DFT results

r2SCAN+U and HSE06 predicts that Ba3Mn2PtO9 (R-3m, No. 166) has an ion-clamped dielectric constant of 5.26, a lattice contribution to the permittivity ε_latt of 14.6, an optical index n of 2.29, a birefringence magnitude of 0.365, an optical reflectivity at photon energies below Eg of 0.154 and an electronic polarizability volume of 28.3 Å³ per formula unit.
r2SCAN+rVV10 predicts that Eu2CdAs2(010) (Cmc21, No. 36) (top layer Eu, then As) has an E_surf of 0.95 J m-2.
PET-OMAD-S (machine-learned potential) predicts that PbCdSSe (P3m1, No. 156) (remark: without LO-TO splitting) has a maximum zone-center phonon frequency (no LO-TO splitting) of 290 1/cm.
DFT-r2SCAN gives Cd7O3Te4 (R3m, No. 160) a theoretical density of 6.125 g/cm³, an average nearest-neighbour interatomic distance of 2.458 Å, a unit-cell parameter a of 4.153 Å, a cell length c of 73.27 Å and a mean distance between the oxygen site and the 4 closest atoms of 2.365 Å.